According to r2SCAN, trigonal Al2Ga2N3As [P3m1, No. 156] has a unit cell volume of 107.3 Å³ and a number of formula units Z of 1.

At the MACE-MPA-0 (machine-learned potential) level, orthorhombic niobium palladium silicide (NbPdSi) [Imma, No. 74] shows a volume of the conventional unit cell (12 atoms) of 179.5 Å³ and a volume per atom of 14.96 Å³.

At the PET-MAD-S 1.6 (machine-learned potential) level, Cu4Zn2SiGeSe6Te2 [Pm] shows a unit-cell volume (16 atoms) of 364.2 Å³.

At the r2SCAN level, BaMo2As2 [Cmcm] shows a volume of the unit cell of 429.2 Å³ and a number of formula units Z of 4.

At the MACE-MPA-0 (machine-learned potential) level, trigonal PdNiIn3 intermetallic [P-3m1, No. 164] shows a unit cell volume (10 atoms) of 194.6 Å³ and a volume per atom of 19.46 Å³.

At the PBEsol level, Cs3KAu2As2 [Pm] shows a cell volume V of 270.1 Å³ and a number of formula units Z of 1.

At the PBEsol level, cubic magnesium selenide (MgSe) [I-43m, No. 217] shows a volume of the conventional unit cell of 527.8 Å³ and a number of atoms in the cell of 16.

At the PET-OMat-S (machine-learned potential) level, rhombohedral NaPH6 [R-3m, No. 166] shows a unit-cell volume (hexagonal axes) of 215.8 Å³ and a number of formula units Z of 3.

At the SevenNet-l3i5 (machine-learned potential) level, monoclinic ordered Hf0.5Zr0.5N [C2/m, No. 12] shows a unit cell volume of 95.85 Å³ and a number of atoms in the cell of 8.

At the PET-OMat-S (machine-learned potential) level, orthorhombic Ge2SiC [Pmn2_1, No. 31] shows a unit cell volume (8 atoms) of 125.2 Å³.

According to r²SCAN+rVV10, monoclinic scandium indium sulfide (ScIn5S4) [P2_1/m, No. 11] has a cell volume of 2070 Å³ and a number of formula units Z of 8.

At the PET-MAD-S 1.6+D3(BJ) (machine-learned potential) level, orthorhombic Mg2Zn3Se4Te [Imm2, No. 44] shows a unit cell volume of 497.5 Å³ and a number of formula units Z of 2.